BeO in P63/m, #176, at 300 K | DFT-r2SCAN | median velocity of phonons carrying heat along the best-conducting direction: 5.0 km/s | median lifetime of phonons carrying heat along the best-conducting direction: 14 ps
Ca5CoO6 in C2/m, #12 | r2SCAN+U | on-site magnetic moment m_Co: 2.67 μB
sidorenkite (Na3Mn(CO3)(PO4)) | r2SCAN+U | E_above_hull: 0.0 meV/atom | density ρ: 3.00 g/cm³; vs lab value: density 2.98 g/cm³ (sidorenkite, single crystal, calculated from X-ray cell)
TmTa5B12 in Immm | DFT-r2SCAN | V/N: 9 Å3/atom